Calculated properties

compound; symmetry; case; method; result
NaBaZnSb; No. 216; -; PET-OMat-S+D3(BJ) (machine-learned potential); lowest optical phonon frequency at Γ (imaginary shown as negative) 69.88 cm⁻¹
Au2SiSe3; No. 9; -; DFT (r2SCAN); lowest optical phonon frequency at Γ (imaginary shown as negative) 32.29 cm⁻¹
laitakarite (Bi4Se3); No. 166; +3% equibiaxial strain in (0001); SevenNet-0+D3(BJ) (machine-learned potential); lowest optical phonon frequency at Γ (imaginary shown as negative) 34.49 cm⁻¹
NaAgCdSnS4; No. 82; -; DFT (r2SCAN); "lowest optical phonon frequency at Γ (imaginary shown as negative) 40.89 cm⁻¹; mean high-frequency relative permittivity 5.244; directionally averaged long-wavelength refractive index 2.290"
Fe7NiN2; I4/mmm; -; DFT (r2SCAN); lowest optical phonon frequency at Γ (imaginary shown as negative) 95.94 cm⁻¹
Sc3TiBi2P2; No. 156; -; DFT (PBEsol); lowest optical phonon frequency at Γ (imaginary shown as negative) 52.55 cm⁻¹
FrK3Cl4; No. 65; -; rev-vdW-DF2; lowest optical phonon frequency at Γ (imaginary shown as negative) 39.28 cm⁻¹
ordered In0.25Al0.75P0.5Sb0.5; No. 8; under +0.75% shear between [010] and [001]; DFT (r2SCAN); lowest optical phonon frequency at Γ (imaginary shown as negative) 49.19 cm⁻¹
SrMg2CuGa; No. 107; -; PET-OMAD-S (machine-learned potential); lowest optical phonon frequency at Γ (imaginary shown as negative) 98.28 cm⁻¹
La3Cu; No. 123; -; PET-OMat-S (machine-learned potential); lowest optical phonon frequency at Γ (imaginary shown as negative) 56.19 cm⁻¹
Pb3Zn2S2Se3; No. 160; keeping the Pb3Sn2S2Se3 lattice; PET-OMat-S (machine-learned potential); lowest optical phonon frequency at Γ (imaginary shown as negative) -32.26 cm⁻¹
In2Ga2NSb3; No. 156; -; DFT (r2SCAN); lowest optical phonon frequency at Γ (imaginary shown as negative) -141.7 cm⁻¹
Fe7Pt; Pmmm; -; PET-OMat-S (machine-learned potential); lowest optical phonon frequency at Γ (imaginary shown as negative) 71.49 cm⁻¹
CuInBi; No. 186; -; PET-OMAD-S (machine-learned potential); lowest optical phonon frequency at Γ (imaginary shown as negative) 40.08 cm⁻¹
A15 V3Pt; No. 223; +2.4% (001) biaxial strain, out-of-plane dimension fixed; CHGNet 0.3.0 (machine-learned potential); lowest optical phonon frequency at Γ (imaginary shown as negative) -32.14 cm⁻¹
rutile MoO2; -; -; DFT (PBEsol); lowest optical phonon frequency at Γ (imaginary shown as negative) 145.9 cm⁻¹
MgAu2Ga; No. 225; -; WC; lowest optical phonon frequency at Γ (imaginary shown as negative) 79.90 cm⁻¹
Ta4InC2P; P-6m2; -; HSEsol; lowest optical phonon frequency at Γ (imaginary shown as negative) 78.32 cm⁻¹
Al3B2As5; No. 160; -; SevenNet-l3i5 (machine-learned potential); lowest optical phonon frequency at Γ (imaginary shown as negative) 46.09 cm⁻¹
CoNi3Fe2; No. 10; -; DFT (r2SCAN); lowest optical phonon frequency at Γ (imaginary shown as negative) 120.1 cm⁻¹
Ag2CdSiSeTe3; No. 8; -3.6% equibiaxial strain in (100); HISS; lowest optical phonon frequency at Γ (imaginary shown as negative) 29.88 cm⁻¹
ordered Sn0.5Ge2.5C; No. 160; -; GFN1-xTB (tight binding); lowest optical phonon frequency at Γ (imaginary shown as negative) 34.68 cm⁻¹
CSi3; No. 8; -; DFT (PBEsol); lowest optical phonon frequency at Γ (imaginary shown as negative) 108.8 cm⁻¹
Zn2P; No. 225; -; hybrid DFT (HSE06); lowest optical phonon frequency at Γ (imaginary shown as negative) 111.2 cm⁻¹
ordered In0.4Ga0.6Sb; No. 160; -; PET-OMAD-S (machine-learned potential); "lowest optical phonon frequency at Γ (imaginary shown as negative) 26.94 cm⁻¹; isotropic average of the lattice thermal conductivity tensor at 300 K 8.010 W/(m·K); κ_L (⊥ c, 300 K) 8.853 W/(m·K); isotopically pure lattice thermal conductivity κ_pure at 300 K, averaged over x, y and z 8.079 W/(m·K)"
Pb3Hf2O7; I4/mmm; -; revPBE0; lowest optical phonon frequency at Γ (imaginary shown as negative) -102.8 cm⁻¹
Nb5Cr4; No. 139; -; SevenNet-0 (machine-learned potential); lowest optical phonon frequency at Γ (imaginary shown as negative) 47.67 cm⁻¹
ordered Ge0.5Si2.5C; No. 25; under uniaxial strain of +3.6% in the [100] direction, other dimensions fixed; GFN1-xTB (tight binding); lowest optical phonon frequency at Γ (imaginary shown as negative) 105.6 cm⁻¹
PbSnSe2; No. 123; -0.8% equibiaxial strain in (001); DFT (PBEsol); lowest optical phonon frequency at Γ (imaginary shown as negative) -27.60 cm⁻¹
ordered MgS0.5Se0.5; No. 166; +0.5% equibiaxial strain in (0001); DFT (r2SCAN); "lowest optical phonon frequency at Γ (imaginary shown as negative) 135.6 cm⁻¹; isotropic average of the lattice thermal conductivity tensor at 300 K 5.306 W/(m·K); κ_L (⊥ c, 300 K) 5.332 W/(m·K); κ_L along the c axis at 300 K 5.253 W/(m·K); isotopically pure lattice thermal conductivity κ_pure at 300 K, averaged over x, y and z 5.447 W/(m·K)"
Li2SrTiO4; No. 121; -; MACE-MPA-0 (machine-learned potential); lowest optical phonon frequency at Γ (imaginary shown as negative) 142.5 cm⁻¹
Ta3Cu; No. 223; -; EAM (force field); lowest optical phonon frequency at Γ (imaginary shown as negative) 45.70 cm⁻¹